First-principles data

With r2SCAN meta-GGA, we obtain for Ca₂ZnWN₄ in Pmn2₁ an electron polaron coupling constant α of 2.37, a polaron binding energy E_pol (electron) of 144 meV, a m*_pol (electron) of 3.2 mₑ, a Fröhlich coupling constant α for holes of 3.23, an E_bind of the hole polaron of 199 meV and an average energy of the polar longitudinal-optic modes of 59 meV.